DFT results

Crystal; Space group; System; Functional; Remark; Result; experimental value
TaNb2Ga; P4/mmm; -; DFT (r2SCAN); -; DOS at EF with SOC 0.42 per eV per atom; -
Pb2HgO2(SO4); P-1; -; r2SCAN+rVV10; -; "mean net atomic charge of Pb from Bader analysis 1.44 e; mean net atomic charge of Hg from Bader analysis 1.01 e; mean net atomic charge of S from Bader analysis 4.05 e; mean net atomic charge of O from Bader analysis -1.32 e"; -
triclinic Sc7V9O24; P1; -; r2SCAN+U; without LO-TO splitting; highest optical phonon frequency at Γ 675 cm⁻¹; -
monoclinic PbZrSiO5; C2/c; -; r2SCAN shifted to the HSE06 gap; -; "n (λ = 589 nm, E at 11° to a) 2.02; index of refraction at 589 nm for light polarized 14° from the c-axis 2.06; index of refraction for b-polarized light (589 nm) 2.08"; -
orthorhombic Zn2InTaN4; Pmn21; -; DFT (r2SCAN); signs depend on the cell's orientation; "e15 component of the piezoelectric stress tensor -0.17 C/m²; e24 component of the piezoelectric stress tensor -0.30 C/m²; e31 component of the piezoelectric stress tensor -0.33 C/m²; e32 component of the piezoelectric stress tensor -0.33 C/m²; e33 component of the piezoelectric stress tensor 0.84 C/m²"; -
Ac3NiGa2O9; P-3m1; -; r2SCAN+U; -; DOS at EF with SOC 0.08 per eV per atom; -
monoclinic CsHSe; P21/m; (110)-oriented surface, 10.8 Å film; hybrid DFT (HSE06); -; "extent of the slab's atomic coordinates along the surface normal 9.996 Å; minimum atomic pair distance r_min 1.468 Å"; -
orthorhombic TlAgPuS3; Cmcm; -; DFT (r2SCAN); -; "hole eff. mass (b direction) 1.4 m0; hole effective mass along [001] 1.6 m0; m*h,a 2.1 m0"; -
orthorhombic Mg2VO2(BO3); Pbam; -; hybrid DFT (HSE06); -; "ε∞ 3.35; refractive index (RI) 1.83; optical anisotropy Δn 0.108; R (below Eg) 0.086; electronic polarisability 8.96 Å³ per formula unit"; -
YRh2Zn; Fm-3m; -; DFT (r2SCAN); -; "CIE L* 77; CIE 1976 a* coordinate -5; CIELAB b* (+ yellow, − blue) 2; C*ab 5"; -
monoclinic Ti2V4In3C3; C2/c; -; DFT (r2SCAN); -; cell volume per atom 14 A^3/atom; -
Lu2O3; Ia-3; -; DFT (r2SCAN); -; "G-modulus 75 GPa; elastic modulus 195 GPa"; shear modulus 69.31 GPa (Mn2O3 type, polycrystal, 293 K, 96% dense, resonance), Young's modulus 200 GPa (ceramic)
La2Rh3Al9; Cmcm; (110) surface, ending in Al over LaRh2Al5; DFT (r2SCAN); -; workfunction 4.2 eV; -
orthorhombic RbAgCdTe2; Pnma; temperature: 300; Boltzmann equation in r2SCAN+rVV10; -; "average κ_lat (r2SCAN+vdW, 300 K) 0.53 W/(m K); 300 K lattice thermal conductivity (LTC) in the lowest-κ direction from r2SCAN Boltzmann transport calculations 0.45 W/(m K); max/min LTC anisotropy at 300 K (DFT-r2SCAN + BTE) 1.31; ⟨Γ/ω⟩ (phonon BTE, r2SCAN, 300 K) 6.15 %; ratio of coherence conductivity κc to total lattice thermal conductivity κL at 300 K (BTE with the r2SCAN functional) 22.66 %"; -
rhombohedral Hg3ZnSTe3; R3m; -; HISS; -; "calculated lowest direct bandgap 0.832 eV; harmonic mean of the directional hole effective masses 0.391 m0"; -
hafnium zirconate; Pc; W_{Hf}–V_{O} complex, an ordered alloy; hybrid DFT (HSE06); "some electrons of W_Hf–v_O(-3) may be the host's own; some electrons of W_Hf(-3) may be the host's own"; pairing energy (energy cost of separating the pair) for W_{Hf}′′′ + V_{O}^× → (W_{Hf}-V_{O})′′′ 1.59 eV; -